Simulation summary

Calculations on the α-Al(110)/orthorhombic HfTe<sub>5</sub>(010) interface with r²SCAN+rVV10 yield an ideal work of separation of 0.45 J/m², a shortest interatomic distance across the interface of 2.69 Å and a contact potential difference Φ(Al) − Φ(HfTe<sub>5</sub>) of -0.43 eV.

With r2SCAN, we obtain for Sc<sub>2</sub>Ni (Pnma) a formation energy per atom of -0.34 eV per atom.

Calculations on ZrSe<sub>3</sub> (zirconium triselenide) (P2<sub>1</sub>/m) with r²SCAN + spin-orbit coupling (remark: The undoped crystal's own electrons and holes change the coefficient by 10 μV/K or more up to 10¹⁸ per cm³ at 600 K and up to 10¹⁹ at 900 K, and the second set's often at heavier doping and lower temperature too. Those values, of which some even have their sign reversed, hang on the gap, and on giving electrons and holes the same relaxation time. r2SCAN usually makes a gap too narrow. HSE06 gives these bands a gap of 0.93 eV) yield a Seebeck coefficient at zero doping and T = 300 K of -282 μV/K, a Seebeck coefficient at zero doping and T = 600 K of -234 μV/K and a Seebeck coefficient at zero doping and T = 900 K of -214 μV/K.

Calculations on AgAuAs<sub>2</sub>Te<sub>2</sub> (Cc) (temperature: 300) with r²SCAN+rVV10 yield a r2SCAN Boltzmann-transport lattice thermal conductivity κ<sub>l</sub> along the best-conducting direction at 300 K of 2.36 W/m·K, a directionally averaged lattice thermal conductivity κ<sub>l</sub> at 300 K for a monoisotopic composition (Peierls–Boltzmann equation, r2SCAN) of 1.84 W/m·K, a Γ<sub>4ph</sub>/Γ<sub>total</sub> of heat-carrying phonons at 300 K (r2SCAN, BTE) of 13.9 %, a thermal-conductivity-weighted median phonon mean free path at 300 K from r2SCAN BTE calculations of 39.0 nm, a r2SCAN phonon thermal conductivity in the a direction at 300 K from Boltzmann transport theory of 2.36 W/m·K and a lattice thermal conductivity along the b axis at 300 K (BTE, r2SCAN) of 1.21 W/m·K.

Calculations on BaYbSi<sub>4</sub>N<sub>7</sub> (P6<sub>3</sub>mc) with HSE06 yield a calculated bandgap energy of 3.58 eV.

With r2SCAN, we obtain for Na<sub>2</sub>NbF<sub>6</sub> (P4<sub>2</sub>/mnm) a density of 3.27 g/cm^3.

With r²SCAN+rVV10, we obtain for substitutional hafnium on the zirconium site (13-fold site) in Fe<sub>2</sub>Zr<sub>3</sub>Si<sub>4</sub> (C2/m) (1 out of 9) a substitution energy E<sub>sub</sub> of 0.08 eV.

With r2SCAN, we obtain for Ni<sub>3</sub>GaSb (P-6m2) a density of 8.81 g/cm^3, an energy relative to competing phases of -9 meV/atom, a cohesive energy of the solid of 4.16 eV per atom and a density of states at the Fermi energy of 0.46 per eV per atom. Experiment gives Ni3GaSb (ε, hexagonal, P63/mmc) a density of 8.56 g/cm³ (calculated from lattice parameters, X-ray density).

Calculations on BaIrIn<sub>5</sub> (P4/mmm) with r2SCAN yield a closest Ir–In contact distance of 2.81 Å and a closest Ba–In contact distance of 3.40 Å.

With r2SCAN, we obtain for SrCa<sub>3</sub>S<sub>4</sub> (Cmmm) a vibrational free energy at 50 K of 35 meV/atom, a vibrational free energy at 100 K of 33 meV/atom, a vibrational free energy at 200 K of 17 meV/atom, a vibrational free energy at 298 K of -8 meV/atom, a vibrational free energy at 600 K of -130 meV/atom and a vibrational free energy at 1000 K of -350 meV/atom.

Calculations on R-3 Pd20Te7(01-12) on Cmce FeSi2(110) with r²SCAN+rVV10 (remark: this method failed a lab check: work of separation) yield an ideal work of separation of 3.01 J/m².

With PBEsol, we obtain for BaYCu<sub>2</sub>Ge<sub>2</sub> (P-3m1) (remark: without LO-TO splitting) a highest phonon wavenumber at q = 0 (without LO–TO splitting) of 208 1/cm.